Calculated properties

In1 Y7 in Fm-3m | r²SCAN | unit-cell volume: 1007 Å³ | number of atoms in the cell: 32
Ba1 K1 Np1 S4 in I4mm | r2SCAN+rVV10 | unit-cell volume: 417.2 Å³ | number of atoms in the cell: 14
ordered ZnSn0.5Ge0.5As2 in I-4 | HSE06 | conventional cell volume (16 atoms): 386.2 Å³
B1 In1 P1 Sb1 in R3m | SevenNet-0 (machine-learned potential) (remark: doubtful: it relaxed to a cell whose proportions differ from the given one's by over 8%) | conventional cell volume (hexagonal axes, Z = 6): 517.8 Å³ | volume per atom: 21.58 Å³
ordered PbZr0.5Ti0.5O3 in P4mm | r2SCAN+rVV10 | volume of the unit cell: 135.7 Å³ | number of atoms in the cell: 10 | volume per atom: 13.57 Å³
As4 Nb3 Te4 V1 in C2 | SevenNet-l3i5 (machine-learned potential) | cell volume V (Z = 2): 500.0 Å³
Ag1 Au2 Zr6 in Fmmm | PBEsol | unit cell volume: 738.0 Å³ | number of atoms in the cell: 36
TaMoSi4C6 in P3m1 | MACE-MPA-0 (machine-learned potential) | unit cell volume (Z = 1): 138.8 Å³
2H-AlP | RPBE | unit-cell volume: 85.34 Å³ | number of atoms in the cell: 4
rock salt ScN | r2SCAN+rVV10 | cell volume V: 90.48 Å³ | number of atoms in the cell: 8
La2MgTiO6 in P21/c | HSE06 | unit cell volume: 242.8 Å³ | number of atoms in the cell: 20
Rh2 Sn4 Sr3 in C2/m | r²SCAN | cell volume: 491.8 Å³ | number of atoms in the cell: 18
1T-SnSSe | LDA | volume of the unit cell (3 atoms): 69.69 Å³
Au1 F1 Pb1 Se1 in P4/nmm | PET-MAD-S 1.6 (machine-learned potential) | unit cell volume (Z = 2): 163.8 Å³
Pt3 Ti1 in Pmmn | r²SCAN | volume of the unit cell (8 atoms): 120.9 Å³ | volume per atom: 15.11 Å³
Hf3 In2 in R-3m | PBEsol | unit cell volume (hexagonal axes, 15 atoms): 316.3 Å³
Ga2 Mg1 Rh1 in Fm-3m | r²SCAN | volume of the conventional unit cell: 238.7 Å³ | number of formula units Z: 4
AuIn2 in P-3m1 | r²SCAN | cell volume: 70.58 Å³ | number of formula units Z: 1
Ir1 Sb1 Sn1 in F-43m | r²SCAN | cell volume V: 262.3 Å³ | number of formula units Z: 4 | volume per atom: 21.86 Å³
Ga1 S1 in R-3m | PBE+D3(BJ) | unit cell volume (hexagonal axes, Z = 6): 258.1 Å³
Al1 Zr1 in P4/mmm | PBE | unit cell volume: 38.64 Å³ | number of atoms in the cell: 2
La2VTe5 in P-1 | r2SCAN+rVV10 | volume of the unit cell (32 atoms): 952.3 Å³
Ba3 In4 Sr2 in P-3m1 | r²SCAN | cell volume: 342.3 Å³ | number of formula units Z: 1 | volume per atom: 38.03 Å³
ZnCdCl4 in P2221 | r²SCAN (remark: doubtful: two programs disagree under PBEsol) | unit cell volume: 336.3 Å³ | number of atoms in the cell: 12